DFT results

- cubic PtSiTi [F-43m, #216]: PET-OMAD-S (machine-learned potential) cell volume V (Z = 4) 199.3 Å³
- zinc-blende AlP [F-43m, #216]: r²SCAN unit cell volume 163.9 Å³, number of atoms in the cell 8
- orthorhombic BaHf2O6Sr [Cmmm, #65]: PBE+U volume of the unit cell 290.1 Å³, number of formula units Z 2
- AgAl8 [I4/mmm]: GGA-PBEsol unit-cell volume (Z = 2) 292.4 Å³
- monoclinic perovskite BiO3Sc: r2SCAN+rVV10 cell volume 542.0 Å³, number of formula units Z 8
- rhombohedral Ba2Br6KNa [R3, #146]: GGA-PBEsol cell volume (hexagonal axes, 30 atoms) 1149 Å³, volume per atom 38.30 Å³
- MoAg [Cmmm]: RPBE conventional cell volume 67.40 Å³, number of atoms in the cell 4
- monoclinic O7Sc2SiSn [Cm, #8]: rigid-ion Morse (force field) (remark: doubtful: it relaxed to a cell whose proportions differ from the given one's by over 8%) unit cell volume 295.9 Å³, number of atoms in the cell 22
- trigonal C2KN4Ti [P-3m1, #164]: r²SCAN unit-cell volume (8 atoms) 104.2 Å³, volume per atom 13.02 Å³
- NiPt [I41/amd]: r²SCAN unit-cell volume 105.1 Å³, number of atoms in the cell 8, volume per atom 13.14 Å³
- monoclinic CLaMo2Si2Y [Cm, #8]: r²SCAN volume of the unit cell 259.8 Å³, number of atoms in the cell 14
- tetragonal AlAuHf2 [I4/mmm, #139]: LAK unit cell volume (Z = 2) 154.3 Å³
- monoclinic As2AuGe [C2/m, #12]: r2SCAN+SOC cell volume (8 atoms) 160.8 Å³
- cubic InMgZn4 [F-43m, #216]: r²SCAN volume of the conventional unit cell 408.5 Å³, number of atoms in the cell 24
- tetragonal BTa4Zn [P4/mcc, #124]: r²SCAN unit cell volume (Z = 2) 180.5 Å³
- tetragonal Pt3Zn [I4/mmm, #139]: HSE cell volume V (8 atoms) 118.9 Å³
- K2TlBi2F10 [P4/m]: r²SCAN conventional cell volume 491.7 Å³, number of atoms in the cell 30
- tetragonal C3HfTaV [I4mm, #107]: GGA-PBEsol volume of the conventional unit cell (12 atoms) 128.6 Å³
- cubic O6PmRa2Sb [Fm-3m, #225]: r²SCAN unit cell volume (Z = 4) 646.0 Å³
- monoclinic Al2Pd8Sb [C2/m, #12]: GGA-PBEsol volume of the conventional unit cell (22 atoms) 329.4 Å³
- hexagonal GeIrY [P63/mmc, #194]: GGA-PBE unit cell volume 117.5 Å³, number of atoms in the cell 6
- rhombohedral BaCoF6 [R-3m, #166]: r²SCAN cell volume (hexagonal axes) 335.9 Å³, number of formula units Z 3
- monoclinic Se3Y2 [P21/m, #11]: r2SCAN+rVV10 cell volume 288.9 Å³, number of atoms in the cell 10
- orthorhombic Cu4Ge4Y3 [Immm, #71]: GGA-PBEsol volume of the unit cell 376.0 Å³, number of formula units Z 2
- tetragonal N3Pb4Sc10 [I4/mmm, #139]: r²SCAN conventional cell volume (Z = 2) 651.1 Å³
- tetragonal PScTi [P4/nmm, #129]: TPSS cell volume V (6 atoms) 99.17 Å³
- rhombohedral MgPb4S2Se3 [R3m, #160]: GGA-PBEsol conventional cell volume (hexagonal axes) 769.9 Å³, number of atoms in the cell 30
- monoclinic Ag4STe3Ti [Cm, #8]: PET-OMat-S (machine-learned potential) cell volume (Z = 2) 505.1 Å³, volume per atom 28.06 Å³
- trigonal Ga3Hg3I3SeTe2 [P31m, #157]: LDA volume of the conventional unit cell (12 atoms) 369.3 Å³
- tetragonal CrTa3 [P4/mmm, #123]: SevenNet-l3i5 (machine-learned potential) unit-cell volume 67.21 Å³, number of formula units Z 1, volume per atom 16.80 Å³
- orthorhombic CO5Sb2 [Imm2, #44]: SevenNet-l3i5+D3(BJ) (machine-learned potential) unit cell volume 201.1 Å³, number of formula units Z 2
- rhombohedral Ac3K4LaTe8 [R-3m, #166]: r2SCAN+rVV10 volume of the unit cell (hexagonal axes) 1928 Å³, number of atoms in the cell 48